1. InSb$_2$Te in P4/mmm, Mössbauer signal from 121Sb nuclei: r2SCAN+rVV10 average isomer shift relative to InSb -2.49 mm/s
2. Cs$_4$K$_4$CrO$_5$(N$_3$)$_3$F in P1, (101) face, spin-unpolarized: r2SCAN+rVV10 (remark: perhaps lowered by a distortion) E$_{surf}$ 0.33 J m⁻²
3. RaS$_2$ in C2/c, (001)-plane biaxial strain: -1.6%: r²SCAN (remark: without LO-TO splitting) ω$_{max}$(Γ) 474 cm^-1
4. Ag$_2$Al$_2$Se$_3$S in C2, missing silver atom: r2SCAN with HSE06 band edges acceptor level (0/-) above E$_v$ 0.13 eV, acceptor level (0/-) below E$_c$ 2.37 eV
5. Nb$_4$SnGeC$_2$ in P$\bar{6}$m2: r²SCAN Bader volume averaged over Nb sites 13.4 Å³, Bader volume averaged over Sn sites 24.1 Å³, Bader volume averaged over Ge sites 19.9 Å³, Bader volume averaged over C sites 11.6 Å³
6. pyrochlore In$_2$Si$_2$O$_7$, +3.6% shear deformation between [001] and [110]: HSE theoretical bandgap 3.81 eV
7. gamma-SeO2 in Pmc21: r2SCAN+rVV10 ratio of bulk to shear moduli (K/G) 1.83, longitudinal wave velocity 3.51 km s⁻¹, sound velocity v$_T$ (shear mode) 1.97 km s⁻¹, average elastic wave velocity v$_m$ 2.19 km s⁻¹, Debye characteristic temperature 272 K, κ$_{min}$ 0.72 W/m·K
8. Mn2RhAuN in P4/mmm: r²SCAN average net Bader charge per Mn atom 1.09 e, average net Bader charge per Rh atom 0.13 e, average net Bader charge per Au atom -0.87 e, average net Bader charge per N atom -1.44 e
9. AgCd$_2$AlTe$_4$ in I$\bar{4}$2m, CB electrons: r2SCAN + SOC 600 K Seebeck coefficient when doped to 1e+18 carriers per cubic centimeter -315 uV/K, 600 K Seebeck coefficient when doped to 1e+19 carriers per cubic centimeter -141 uV/K, 600 K Seebeck coefficient when doped to 1e+20 carriers per cubic centimeter -51 uV/K
10. Li$_2$Tl$_2$PuS$_4$ in C2/m: r²SCAN magnetic moment 0.44 μB per atom
11. CsRbH$_2$Cl$_4$ in I422: GGA-PBEsol static dielectric constant κ 7.7
12. RbNaZn$_2$P$_2$ in P$\bar{3}$m1, sodium antisite on the rubidium site, defect formation energy minimized over growth conditions: r2SCAN with HSE06 band edges formation energy (E$_F$ = E$_g$/2) 0.27 eV